Computed values

With DFT (PBE), we obtain for lithium nickel zinc silicide (Li4NiZnSi2) (No. 164) a net moment per formula unit of 0.00 μB.
Calculations on tetragonal RuSrO3 (No. 140) with DFT (PBEsol) yield a net moment per formula unit of 1.61 μB.
Calculations on β-USi2 with DFT (PBEsol) (remark: other calculations of this phase find no net moment) yield a net moment per formula unit of 1.52 μB.
With r2SCAN meta-GGA, we obtain for titanium tin carbide (Ti3SnC2) (No. 164) a net moment per formula unit of 0.00 μB.
Calculations on Sr6MgCu intermetallic (No. 38) with r2SCAN meta-GGA yield a net moment per formula unit of 0.29 μB.
With r2SCAN+rVV10, we obtain for HgB2S4 (I-4) a net moment per formula unit of 0.00 μB.
With r2SCAN meta-GGA, we obtain for strontium cadmium phosphide (SrCd2P2) (No. 164) a net moment per formula unit of 0.00 μB.
Calculations on nickel iron chromium oxide (NiFe2Cr2O8) (No. 64) with r2SCAN meta-GGA (remark: another spin order may be lower) yield a net moment per formula unit of 8.01 μB.